Simulation summary

r²SCAN gives Zr3Al3C5 (P63/mmc) a volume of the conventional unit cell (22 atoms) of 268.2 Å³.

r²SCAN gives hexagonal Zr$_{4}$AlC$_{2}$Sb (P-6m2) a volume of the conventional unit cell (Z = 1) of 141.5 Å³.

PBEsol gives tetragonal Au$_{4}$GeBi$_{2}$S (I4/mmm) a volume of the conventional unit cell of 334.7 Å³ and a number of formula units Z of 2.

HSE06 predicts that BaMg3O4 (Pm-3m) has a volume of the conventional unit cell (8 atoms) of 107.8 Å³.

PBE+D3 predicts that AlI3 (P21/c) has a volume of the conventional unit cell (Z = 4) of 646.6 Å³.

r²SCAN predicts that orthorhombic Na$_{2}$LiNbO$_{4}$ (C222$_{1}$) has a volume of the conventional unit cell of 457.6 Å³ and a number of atoms in the cell of 32.

r2SCAN+SOC predicts that tetragonal Ti$_{2}$VPd (P4$_{2}$/mmc) has a volume of the conventional unit cell (8 atoms) of 121.1 Å³ and a volume per atom of 15.13 Å³.

r²SCAN predicts that monoclinic GaSi$_{3}$Sn$_{4}$Bi$_{4}$ (Cm) has a volume of the conventional unit cell of 641.2 Å³, a number of formula units Z of 2 and a volume per atom of 26.72 Å³.

LDA gives RbCs3BrICl2 (P4/mmm) a volume of the conventional unit cell of 327.4 Å³ and a number of atoms in the cell of 8.

r²SCAN gives cubic BeZn$_{3}$Se$_{4}$ (P-43m) a volume of the conventional unit cell (Z = 1) of 170.0 Å³.

r2SCAN+U predicts that orthorhombic KPuO$_{3}$Cl (Cmcm) has a volume of the conventional unit cell (Z = 4) of 481.7 Å³ and a volume per atom of 20.07 Å³.

vdW-DF predicts that trigonal CsNaZn$_{2}$P$_{2}$ (P-3m1) has a volume of the conventional unit cell of 152.4 Å³ and a number of formula units Z of 1.

PBEsol+SOC gives cubic ordered BaZn$_{0.5}$Cd$_{0.5}$ (Fm-3m) a volume of the conventional unit cell of 541.3 Å³ and a number of atoms in the cell of 16.

r²SCAN gives SrScSiBO6 (P21/c) a volume of the conventional unit cell of 439.2 Å³, a number of formula units Z of 4 and a volume per atom of 10.98 Å³.

PBEsol predicts that monoclinic Cu$_{4}$Al$_{2}$InGaO$_{8}$ (C2/m) has a volume of the conventional unit cell of 354.3 Å³ and a number of formula units Z of 2.

PBEsol gives V3W2 (I4/mmm) a volume of the conventional unit cell of 139.4 Å³, a number of formula units Z of 2 and a volume per atom of 13.94 Å³.

r2SCAN+rVV10 predicts that tetragonal WMoO$_{5}$ (I-42d) has a volume of the conventional unit cell of 714.6 Å³, a number of atoms in the cell of 56 and a volume per atom of 12.76 Å³.

PBEsol predicts that monoclinic Ti$_{3}$Nb$_{2}$Ru$_{5}$ (P2/m) has a volume of the conventional unit cell of 146.5 Å³ and a number of formula units Z of 1.

PBE gives B1 indium(III) nitride a volume of the conventional unit cell of 105.8 Å³ and a number of atoms in the cell of 8.

PET-OMat-S (machine-learned potential) predicts that rhombohedral ordered In$_{0.5}$Ga$_{0.5}$Sb$_{0.5}$P$_{0.5}$ (R3m) has a volume of the conventional unit cell (hexagonal axes, 48 atoms) of 1358 Å³.

PBE gives tetragonal HfV$_{3}$O$_{8}$ (P-4m2) a volume of the conventional unit cell of 141.9 Å³ and a number of atoms in the cell of 12.

SevenNet-l3i5 (machine-learned potential) predicts that rhombohedral Co$_{3}$Ni (R-3m) has a volume of the conventional unit cell (hexagonal axes, Z = 3) of 130.4 Å³.

r²SCAN predicts that AgZn2GaS4 (Pmn21) has a volume of the conventional unit cell (16 atoms) of 328.2 Å³.

PET-OMAD-S (machine-learned potential) gives Ga3PAs2 (Pmn21) a volume of the conventional unit cell of 261.5 Å³ and a number of atoms in the cell of 12.